Sc5IrGa2 (space group I4/mmm, #139) by GGA-PBEsol (remark: without LO-TO splitting) -> highest optical phonon frequency at Γ 288 1/cm
Pt2SnBi (space group Pmmn, #59) by r²SCAN -> mean Bader basin volume V_Bader of Pt 22.3 Å³, mean Bader basin volume V_Bader of Sn 18.2 Å³, mean Bader basin volume V_Bader of Bi 23.7 Å³
1L HfSe2/Al (100) interface by r²SCAN+rVV10 -> unrelaxed work of separation W_sep 0.376 J/m², interlayer spacing at the contact 3.07 Å, contact work function 4.45 eV, vacuum-level shift ΔE_vac upon sheet adsorption 0.528 eV
Li3VSe2S2 (space group Cmm2) by r²SCAN+rVV10 -> average partial charge on lithium by Bader partitioning 0.88 e, average partial charge on vanadium by Bader partitioning 1.51 e, average partial charge on selenium by Bader partitioning -1.00 e, average partial charge on sulfur by Bader partitioning -1.08 e
(010) Ba5Si2N6 surface (space group P212121, #19), outermost layer Ba, subsurface Ba, N and N, from the bulk band edges by HSE (remark: The ionisation energy lies outside the usual range, so it may be wrong) -> surface ionization potential 1.71 eV
TlPuS2 (space group R-3m, #166) by r²SCAN+rVV10 -> distance between the nearest plutonium and sulfur atoms 2.80 Å, distance between the nearest thallium and sulfur atoms 3.23 Å
Ba2Y2O5 (space group C2/m, #12), substitutional K on the Ba site by HSE (remark: further charges may be stable) -> transition level (+1/-1) above E_v 0.65 eV, transition level (+1/-1) below E_c 3.70 eV
Ti2Rh2SbAs (space group Pm), As vacancy, site 1b at 0.62 0.5 0.37 by DD-RSH-CAM (remark: further charges may be stable) -> donor level (+1/0) above E_v 0.42 eV, donor level (+1/0) below E_c 0.93 eV, acceptor level (0/-1) above E_v 0.47 eV, acceptor level (0/-1) below E_c 0.88 eV, double acceptor level (-1/-2) above E_v 0.73 eV, double acceptor level (-1/-2) below E_c 0.62 eV
ScPd2Au6 (space group C2/m, #12) by r²SCAN -> reflectivity (450 nm) 54 %, reflectivity (550 nm) 52 %, reflectivity (633 nm) 56 %, reflectivity (650 nm) 56 %
BiAs3 (space group Pmm2, #25) by r²SCAN+rVV10 -> real part of the dielectric function at 633 nm 3.5, ε″(633 nm) 30
D022 NbNi3 by r²SCAN -> worst-axis ρ_0λ 17.9 ×10⁻¹⁶ Ω m²
BaBiO2Cl (space group Cmcm) by HSE -> electronic dielectric constant 3.74, optical index n 1.93, double refraction 0.158, normal-incidence reflectance below the band gap 0.101, electronic dipole polarizability 12.6 Å³ per formula unit
BaScAu2Sb2 (space group P-3m1, #164) by r²SCAN+rVV10 -> V_zz(Ba) -1.74 ×10²¹ V/m², Ba quadrupolar asymmetry parameter η_Q 0.00, magnitude of C_Q(Ba) 9.91 MHz, highest pure quadrupole resonance frequency of barium 4.96 MHz, V_zz(Sc) 1.26 ×10²¹ V/m², Sc quadrupolar asymmetry parameter η_Q 0.00
(100) KInTe2 surface (space group I4/mcm, #140), outermost layer Te, subsurface KIn by r²SCAN+rVV10 -> surface energy 0.31 J/m²
NaTlUBr6 (space group P-31c, #163) by HSE -> magnitude of the largest U magnetic moment within atomic spheres 1.95 Bohr magnetons
Ca3NbN3 (space group Cmcm, #63), neutral Ca vacancy (4-fold site), 28-atom supercell, elemental reference states by PET-OMat-S+D3(BJ) (machine-learned potential) -> formation energy E_f 4.15 eV